Calculated properties

cubic NiAl(110) on monoclinic MoO2(10-1)
functional: r²SCAN+rVV10
work of separation: 1.89 J/m²
shortest distance across: 1.77 Å
contact potential: 0.12 eV

hexagonal InGaO3(11-20) on cubic PbS(100)
functional: r²SCAN+rVV10
work of separation: 1.37 J/m²
shortest distance across: 2.43 Å
interface dipole: 0.367 eV

R-3m KErS2(10-14) on R3m InGaZnO4(11-20)
functional: r²SCAN+rVV10
work of separation: 1.61 J/m²
shortest distance across: 2.19 Å
interface dipole: -0.910 eV

P213 RuSi(100) on I4/mmm Ba2HfS4(001)
functional: r²SCAN+rVV10
work of separation: 1.30 J/m²
shortest distance across: 2.39 Å
interface dipole: 1.41 eV

Fm-3m SrTe(100) on P63mc GaN(10-10)
functional: r²SCAN+rVV10
work of separation: 0.740 J/m²
shortest distance across: 2.55 Å
interface dipole: -0.928 eV

Pm-3m HfIr3(100) on P63/mmc Co(10-10)
functional: r²SCAN+rVV10
work of separation: 4.84 J/m²
shortest distance across: 2.32 Å
contact potential: 0.329 eV

Fm-3m Rb2O(111) on I41/amd BaCu2O2(001)
functional: r²SCAN+rVV10
work of separation: 1.01 J/m²
shortest distance across: 1.78 Å
interface dipole: -1.43 eV

tetragonal MoO2(100) on monoclinic InTaO4(010)
functional: r²SCAN+rVV10
remark: this method failed a lab check: work of separation
work of separation: 1.19 J/m²

tetragonal CdZnTe2(001) [zincblende (100)] on tetragonal CaHI(001)
functional: r²SCAN+rVV10
work of separation: 0.174 J/m²
shortest distance across: 3.59 Å
interface dipole: 0.160 eV

hexagonal WN(10-10) on tetragonal InPS4(100)
functional: r²SCAN+rVV10
remark: this method failed a lab check: work of separation
work of separation: 0.230 J/m²

R-3m TlErS2(0001) on Pmc21 AlInN2(110) [wurtzite (10-10)]
functional: r²SCAN+rVV10
work of separation: 0.408 J/m²
shortest distance across: 2.67 Å
interface dipole: -0.680 eV

zircon-type HfSiO4(101)/Mo(110) interface
functional: r²SCAN+rVV10
remark: this method failed a lab check: a work of adhesion's change between two substrates
work of separation: 1.73 J/m²
work of adhesion (at most twice the metal's surface energy): 1.73 J/m²
contact angle: 119 degrees

tetragonal Pt3Ge(112) on fluorite-type PtIn2(110)
functional: r²SCAN+rVV10
work of separation: 2.58 J/m²
shortest distance across: 2.49 Å
contact potential: 0.57 eV

cubic TiN(100) on fcc Al(100)
functional: r²SCAN+rVV10
work of separation: 1.34 J/m²
shortest distance across: 2.02 Å
contact potential: -1.58 eV

fluorite-type CeO2(111)/Ni(111) interface
functional: r²SCAN+rVV10
remark: this method failed a lab check: a work of adhesion's change between two substrates
work of separation: 1.86 J/m²
work of adhesion (at most twice the metal's surface energy): 1.86 J/m²
contact angle: 104 degrees

fcc Pt(111) on CsCl-type SmRh(111)
functional: r²SCAN+rVV10
work of separation: 3.87 J/m²
shortest distance across: 2.68 Å
contact potential: 1.99 eV

CaCu5-type ThIr5(10-10) on tetragonal MgAs4(101)
functional: r²SCAN+rVV10
remark: this method failed a lab check: work of separation
work of separation: 2.16 J/m²

c-BN(110) on cubic C(110), coincidence cell 2
functional: r²SCAN+rVV10
work of separation: 3.92 J/m²
shortest distance across: 1.54 Å
interface dipole: -0.65 eV

Pb-terminated tetragonal perovskite-type PbTiO3(100)/Ag(111) interface
functional: r²SCAN+rVV10
remark: this method failed a lab check: a work of adhesion's change between two substrates
work of separation: 0.66 J/m²
work of adhesion (at most twice the metal's surface energy): 0.66 J/m²
contact angle: 118 degrees

cubic LaPb3(111) on cubic BAs(111)B
functional: r²SCAN+rVV10
remark: this method failed a lab check: work of separation
work of separation: 1.30 J/m²

Fd-3m La2Hf2O7(110) on P21/c LaTaO4(001)
functional: r²SCAN+rVV10
work of separation: 1.27 J/m²
shortest distance across: 1.94 Å
interface dipole: -0.537 eV

tetragonal ZrAl3(001) on hexagonal NbN(10-10)
functional: r²SCAN+rVV10
work of separation: 3.45 J/m²
shortest distance across: 1.88 Å
contact potential: -1.18 eV

Ga-terminated 211 MAX-type Ti2GaC(0001)/Sr(111) interface
functional: r²SCAN+rVV10
work of separation: 1.83 J/m²
work of adhesion (at most twice the metal's surface energy): 0.86 J/m²
contact angle: 0 degrees
spacing: 2.40 Å

tetragonal AlInAs2(112) [zincblende (110)] on orthorhombic AlInN2(100) [wurtzite (11-20)]
functional: r²SCAN+rVV10
work of separation: 1.42 J/m²
shortest distance across: 1.86 Å
interface dipole: 0.638 eV